Computed values

r2SCAN+rVV10 run on C₄H₂Cl₂N₄O₃ [P2₁/c, #14] finished: energy above the ground-state hull = 591 meV atom⁻¹, cohesive energy = 4.41 eV atom⁻¹, density ρ = 1.98 g/cc